{"formula": "Cr3Sc2Si4", "sg": "Pnma", "xc": "PBEsol", "conventional cell volume (Z = 4) [Å³]": 493.2}
{"formula": "TaTiSi2", "sg": "P2/m", "xc": "PBEsol", "conventional cell volume [Å³]": 60.28, "number of formula units Z": 1}
{"formula": "K2Pb2Se2S", "sg": "C2/m", "xc": "r2SCAN+rVV10", "conventional cell volume (14 atoms) [Å³]": 459.6, "volume per atom [Å³]": 32.83}
{"formula": "Mg4SiGeO8", "sg": "F-43m", "xc": "HSE06", "conventional cell volume [Å³]": 542.0, "number of formula units Z": 4}
{"formula": "niobium arsenide", "sg": "P-6m2", "xc": "HSE12", "conventional cell volume [Å³]": 34.34, "number of formula units Z": 1, "volume per atom [Å³]": 17.17}
{"formula": "SnSiO4", "sg": "P63", "xc": "rigid-ion Morse (force field)", "remark": "doubtful", "conventional cell volume [Å³]": 270.4, "number of atoms in the cell": 12, "volume per atom [Å³]": 22.53}
{"formula": "HgCd3S4", "sg": "P-43m", "xc": "LDA", "conventional cell volume [Å³]": 193.2, "number of formula units Z": 1, "volume per atom [Å³]": 24.14}
{"formula": "VP2O6F2", "sg": "P-3", "xc": "r2SCAN+D3(BJ)", "conventional cell volume [Å³]": 136.5, "number of formula units Z": 1, "volume per atom [Å³]": 12.41}
{"formula": "Hf3ScSi4", "sg": "Pmm2", "xc": "r2SCAN+rVV10", "conventional cell volume (Z = 1) [Å³]": 135.8, "volume per atom [Å³]": 16.98}
{"formula": "Te2As2S", "sg": "R-3m", "xc": "rVV10", "conventional cell volume (hexagonal axes) [Å³]": 401.8, "number of formula units Z": 3}
{"formula": "PbCs2ClI3", "sg": "Immm", "xc": "PET-OMat-S (machine-learned potential)", "conventional cell volume [Å³]": 723.2, "number of atoms in the cell": 14, "volume per atom [Å³]": 51.66}
{"formula": "MoHfN2", "sg": "P-6", "xc": "PBE", "conventional cell volume [Å³]": 139.7, "number of formula units Z": 3}
{"formula": "CsLiAc2S4", "sg": "Cmcm", "xc": "r2SCAN+rVV10", "conventional cell volume (32 atoms) [Å³]": 961.9, "volume per atom [Å³]": 30.06}
{"formula": "GaAg2Ti3", "sg": "P4/mmm", "xc": "PET-OMAD-S (machine-learned potential)", "conventional cell volume [Å³]": 94.97, "number of formula units Z": 1}
{"formula": "InVO3", "sg": "R3c", "xc": "r2SCAN", "conventional cell volume (hexagonal axes, 30 atoms) [Å³]": 340.1}
{"formula": "Mo3Se2Te4", "sg": "P3m1", "xc": "r2SCAN+rVV10", "conventional cell volume [Å³]": 221.6, "number of formula units Z": 1}
{"formula": "Zn2PtCa", "sg": "R3m", "xc": "PBEsol", "conventional cell volume (hexagonal axes) [Å³]": 242.6, "number of atoms in the cell": 12}
{"formula": "NbTiBa2O6", "sg": "Fm-3m", "xc": "MACE-MPA-0 (machine-learned potential)", "conventional cell volume [Å³]": 551.8, "number of atoms in the cell": 40}
{"formula": "ZrNi2Hg3", "sg": "P6/mmm", "xc": "PBEsol", "conventional cell volume [Å³]": 108.7, "number of atoms in the cell": 6}
{"formula": "Hf2C", "sg": "R-3m", "xc": "PET-OMat-S (machine-learned potential)", "conventional cell volume (hexagonal axes, 9 atoms) [Å³]": 148.3}
{"formula": "GeZrN2", "sg": "P-6m2", "xc": "PBEsol", "conventional cell volume [Å³]": 49.69, "number of formula units Z": 1}
{"formula": "MoWO6", "sg": "Pmn21", "xc": "rVV10", "conventional cell volume [Å³]": 206.0, "number of atoms in the cell": 16, "volume per atom [Å³]": 12.88}
{"formula": "RhIrSrO6", "sg": "P312", "xc": "r2SCAN", "conventional cell volume (Z = 1) [Å³]": 124.3}
{"formula": "BSiGeP", "sg": "Cc", "xc": "r2SCAN", "conventional cell volume [Å³]": 255.5, "number of atoms in the cell": 16, "volume per atom [Å³]": 15.97}
{"formula": "SnPtLa", "sg": "P63/mmc", "xc": "r2SCAN", "conventional cell volume (Z = 2) [Å³]": 149.9}
{"formula": "Ce2O3", "sg": "P-3m1", "xc": "r2SCAN0", "conventional cell volume (5 atoms) [Å³]": 78.50}
{"formula": "CuAgPt2", "sg": "Fm-3m", "xc": "PET-OMat-S (machine-learned potential)", "conventional cell volume (Z = 4) [Å³]": 244.5}
{"formula": "Ru4Ti3", "sg": "I4/mmm", "xc": "BEEF-vdW", "conventional cell volume [Å³]": 207.9, "number of formula units Z": 2, "volume per atom [Å³]": 14.85}
{"formula": "cubic titania", "sg": "Fm-3m", "xc": "r2SCAN", "conventional cell volume (Z = 4) [Å³]": 110.6, "volume per atom [Å³]": 9.221}
{"formula": "LaMg3", "sg": "P63/mmc", "xc": "PBEsol", "conventional cell volume [Å³]": 213.2, "number of formula units Z": 2}
{"formula": "NbTa3As4O4", "sg": "P1", "xc": "PBEsol", "conventional cell volume [Å³]": 183.7, "number of formula units Z": 1}
{"formula": "HgLiRbTe2", "sg": "I-4m2", "xc": "PBEsol", "conventional cell volume (Z = 2) [Å³]": 311.5}